According to r²SCAN, BaSiF6 in R-3m has a total spin moment per formula unit of 0.00 μB.

At the r2SCAN+D3(BJ) level, ReVS3Te in P3m1 (remark: another spin order may be lower) shows a total spin moment per formula unit of 1.16 μB.

According to HSE12s, Sr2CaRuO6 in I4/m (remark: other calculations of this phase find no net moment) has a total spin moment per formula unit of 2.0 μB.

According to r²SCAN, PbP in I4mm has a total spin moment per formula unit of 0.00 μB.

According to GGA-PBE, CaCu5-type LaNi5 in P6/mmm has a total spin moment per formula unit of 1.33 μB.

According to r2SCAN+rVV10, NaBaB11C in P4mm has a total spin moment per formula unit of 0.00 μB.

At the r2SCANh level, Ca16ZrGe15O48 in P-1 shows a total spin moment per formula unit of 0.00 μB.

At the r2SCAN+U level, MoF5 in C2/m shows a total spin moment per formula unit of 0.00 μB.